Calculated properties

formula  symmetry  functional  unit cell volume (Z = 1) [Å³]
La4Fe3O12  P-1  r2SCAN meta-GGA  238.1